Simulation summary

Calculations on PdVS2 (space group No. 160) with r²SCAN yield a V–S nearest-neighbor distance of 2.33 angstrom and a Pd–S nearest-neighbor distance of 2.37 angstrom. With r²SCAN+rVV10, we obtain for Ca3Al2Sb4 (space group No. 58) an average volume per atom of 28.9 Å3/atom. Calculations on SnSeO (space group P31) (-0.5% biaxial strain in the (0001) plane) with LDA yield a reciprocal of the direction-averaged inverse hole effective mass of 1.245 m0. Calculations on tetragonal hafnium(II) hydride with r²SCAN + spin-orbit coupling (remark: The undoped crystal's own electrons and holes change the coefficient by 10 μV/K or more up to 10²¹ per cm³ at 300 K, up to 10²¹ at 600 K and up to 10²¹ at 900 K, and the second set's often at heavier doping and lower temperature too. Those values, of which some even have their sign reversed, hang on the overlap, and on giving electrons and holes the same relaxation time. r2SCAN can close a real gap. HSE06 gives these bands no gap) yield a Seebeck coefficient along a at zero doping and T = 300 K of -4 uV/K, a Seebeck coefficient along a at zero doping and T = 600 K of -10 uV/K, a Seebeck coefficient along a at zero doping and T = 900 K of -16 uV/K, a Seebeck coefficient Sc of the undoped material at 300 K of -5 uV/K, a Seebeck coefficient Sc of the undoped material at 600 K of -12 uV/K and a Seebeck coefficient Sc of the undoped material at 900 K of -20 uV/K. Calculations on BaSbO2Cl (space group No. 63) with the RPA on formation and cohesion (on r²SCAN's orbitals) yield a compound formation energy from RPA total energies of -2.35 eV per atom and a RPA cohesive energy of 4.47 eV per atom. With r²SCAN, we obtain for Hf3IrAl3Ge2 (space group No. 189) a Re εr at 633 nm wavelength of 10 and an ε″(633 nm) of 27. Calculations on MnSeO4·H2O (space group No. 15) with r²SCAN+U yield an energy above hull (E_hull) of 22 meV atom⁻¹ and a ρ_calc of 3.45 g/cm³. When it is measured, the density is 3.48 g/cm³ (kieserite type, X-ray density). With r²SCAN, we obtain for Au2NbVS4(0001) (space group No. 187) (S-terminated, with Nb beneath and, on the other side, Au-terminated, with S and V beneath) a surface energy γ̄ (mean of top and bottom surfaces) of 0.86 J m⁻² and a mean tensile surface stress averaged over in-plane directions of 0.3 N/m. Calculations on Pb3Sn2S3Se2(100) (space group No. 107) (thickness t = 8.4 Å) with PBEsol yield a surface ionization potential (IP) of 4.45 eV. Calculations on Mo4Cr (space group I4/m) with r²SCAN yield an absolute value of eQV_zz/h at the chromium nucleus of 5.56 MHz and a highest pure quadrupole resonance frequency of chromium of 2.78 MHz. Calculations on Sr3CaIr2O9 (space group No. 14) with r²SCAN yield a root-mean-square displacement of Sr along one axis at 298 K of 0.090 angstrom, a root-mean-square displacement of Ca along one axis at 298 K of 0.068 angstrom, a root-mean-square displacement of Ir along one axis at 298 K of 0.055 angstrom and a root-mean-square displacement of O along one axis at 298 K of 0.091 angstrom. With HSE06, we obtain for antiperovskite Li3SeH (+1% biaxial strain parallel to (111)) a calculated smallest valence-to-conduction band gap at the same k-point of 4.976 eV, an energy relative to the unstrained structure of 0.761 meV atom⁻¹ and an average in-plane normal stress (+ tensile, − compressive) of 1.102 GPa. Calculations on ordered ZnTe0.75Se0.25 (space group No. 31) with r²SCAN yield a net magnetization of 0.00 μB/atom. With r²SCAN, we obtain for LaYCo2 (space group No. 26) a 11 component of the elastic stiffness tensor in Voigt notation of 92.3 GPa, a 12 component of the elastic stiffness tensor in Voigt notation of 35.3 GPa, a 13 component of the elastic stiffness tensor in Voigt notation of 42.1 GPa, a 22 component of the elastic stiffness tensor in Voigt notation of 40.7 GPa, a 23 component of the elastic stiffness tensor in Voigt notation of 42.9 GPa and a 33 component of the elastic stiffness tensor in Voigt notation of 99.9 GPa. Calculations on MgCdS2 (space group Pmc21) with PBEsol yield a bulk modulus B0 of 60 GPa. Calculations on rock-salt baria (space group No. 225) with HSEsol yield a net magnetization of 0.00 μB/atom.